{"compound": "InAlTe3 (indium aluminum telluride)", "space_group": "Cc", "method": "PBEsol, with HSE06's band energies", "ambipolar mobility [cm²/(V s)]": 68.1}